Calculated properties

LaMn$_2$B$_6$ (Immm) by DFT (r2SCAN) => total spin moment 0.00 μB per formula unit